We ran r2SCAN meta-GGA on Zn₃Au₄Ca₂Ge [P-4m2] and found that its electronic density of states at the Fermi level N(E_F) is 0.37 per eV per atom. When Y5Bi4Te [Immm] is calculated with r2SCAN+rVV10, the electronic density of states at the Fermi level N(E_F) is 0.23 per eV per atom.